{"compound": "ordered Cd0.2Hg0.8S", "space_group": "No. 160", "method": "Stillinger-Weber (force field)", "unit cell volume (hexagonal axes) [Å³]": 752.3, "number of atoms in the cell": 30}
{"compound": "Be4CdTe5", "space_group": "No. 119", "method": "r²SCAN", "cell volume V (20 atoms) [Å³]": 497.6}
{"compound": "Sc3Ti5N8", "space_group": "No. 166", "method": "SevenNet-0 (machine-learned potential)", "volume of the conventional unit cell (hexagonal axes) [Å³]": 493.7, "number of atoms in the cell": 48}
{"compound": "HfPd2Te3Se3", "space_group": "No. 156", "method": "MACE-MPA-0 (machine-learned potential)", "cell volume [Å³]": 233.4, "number of formula units Z": 1}
{"compound": "TlMgZnBO3Br2", "space_group": "No. 146", "method": "PBE0", "conventional cell volume (hexagonal axes) [Å³]": 636.2, "number of atoms in the cell": 27}
{"compound": "InBNP", "space_group": "No. 156", "method": "GGA-PBEsol", "conventional cell volume [Å³]": 54.83, "number of formula units Z": 1}
{"compound": "Tb32ZnPo31", "space_group": "Pm-3m", "method": "r2SCAN+rVV10", "volume of the conventional unit cell (64 atoms) [Å³]": 2001, "volume per atom [Å³]": 31.26}
{"compound": "Tl2Cu2SiSe4", "space_group": "No. 72", "method": "r2SCAN+rVV10", "volume of the conventional unit cell [Å³]": 833.4, "number of formula units Z": 4}
{"compound": "skutterudite CoSb3", "method": "optB88-vdW", "unit-cell volume [Å³]": 788.3, "number of atoms in the cell": 32}
{"compound": "In3GaAs3Sb", "space_group": "No. 38", "method": "r2SCAN+SOC", "unit cell volume [Å³]": 457.2, "number of atoms in the cell": 16}
{"compound": "Cu5ZnO6", "space_group": "No. 164", "method": "GGA-PBEsol", "cell volume V (12 atoms) [Å³]": 110.8}
{"compound": "Ne", "space_group": "No. 229", "method": "HSE06+D3", "remark": "doubtful: two programs disagree under rVV10", "volume of the conventional unit cell (2 atoms) [Å³]": 36.22}
{"compound": "TiZr2Ta5Si4", "space_group": "No. 35", "method": "GGA-PBEsol", "cell volume [Å³]": 393.5, "number of formula units Z": 2}
{"compound": "CdGa4Bi4Te", "space_group": "No. 160", "method": "GGA-PBEsol", "unit cell volume (hexagonal axes) [Å³]": 966.4, "number of atoms in the cell": 30}
{"compound": "LiV3Se4", "space_group": "No. 215", "method": "r²SCAN", "cell volume V [Å³]": 189.4, "number of formula units Z": 1}
{"compound": "fluorite-type PtAl2", "space_group": "Fm-3m", "method": "r²SCAN", "unit cell volume (12 atoms) [Å³]": 205.8}
{"compound": "TbTaO4", "space_group": "C2/c", "method": "r²SCAN", "unit cell volume (Z = 4) [Å³]": 296.9, "volume per atom [Å³]": 12.37}
{"compound": "TiZrAg", "space_group": "I4mm", "method": "optB88-vdW", "conventional cell volume [Å³]": 116.3, "number of atoms in the cell": 6}
{"compound": "B2 LiCl", "method": "GGA-PBE", "unit-cell volume [Å³]": 34.99, "number of formula units Z": 1}
{"compound": "beta-BiNbO4", "method": "r²SCAN", "unit-cell volume (24 atoms) [Å³]": 330.0}
{"compound": "BaCaZn4As4", "space_group": "Cmmm", "method": "r²SCAN", "volume of the conventional unit cell [Å³]": 438.9, "number of formula units Z": 2}
{"compound": "Sc2Co3Ge5", "space_group": "No. 36", "method": "r²SCAN", "unit cell volume [Å³]": 590.0, "number of atoms in the cell": 40, "volume per atom [Å³]": 14.75}
{"compound": "CdZn3Se2STe", "space_group": "Cm", "method": "rev-vdW-DF2", "unit-cell volume [Å³]": 407.1, "number of formula units Z": 2}
{"compound": "NaH2PO4", "space_group": "No. 43", "method": "HSE", "volume of the unit cell (64 atoms) [Å³]": 659.2, "volume per atom [Å³]": 10.30}